Simulation summary

r2SCAN predicts that Y3Au4Ga4 (Immm) has an energy above hull (E_hull) of 31 meV per atom, an E_coh per atom of 4.17 eV per atom, a density of states at the Fermi level of 0.39 per eV per atom, a Sommerfeld parameter γ from the bare DOS at E_F of 10.1 mJ/(mol K²), a density of 9.91 g/cm3 and a DFT+SOC formation energy of -0.801 eV per atom.
r2SCAN gives HfTa5Mn6 (Cmmm) an energy above hull (E_hull) of 31 meV per atom, an E_coh per atom of 5.56 eV per atom, a density of states at the Fermi level of 0.37 per eV per atom, a Sommerfeld parameter γ from the bare DOS at E_F of 10.6 mJ/(mol K²), a density of 13.67 g/cm3 and a DFT+SOC formation energy of -0.115 eV per atom.
r2SCAN predicts that LaRhPtSn2 (P4/nmm) has an energy above hull (E_hull) of 0.0 meV per atom, an E_coh per atom of 5.24 eV per atom, a density of states at the Fermi level of 0.46 per eV per atom, a Sommerfeld parameter γ from the bare DOS at E_F of 5.40 mJ/(mol K²), a density of 10.08 g/cm3 and a DFT+SOC formation energy of -0.911 eV per atom.
r2SCAN predicts that Hf2GeSb (P63/mmc) has an energy above hull (E_hull) of 0.0 meV per atom, an E_coh per atom of 5.49 eV per atom, a density of states at the Fermi level of 0.52 per eV per atom, a Sommerfeld parameter γ from the bare DOS at E_F of 4.92 mJ/(mol K²), a density of 10.41 g/cm3 and a DFT+SOC formation energy of -0.704 eV per atom.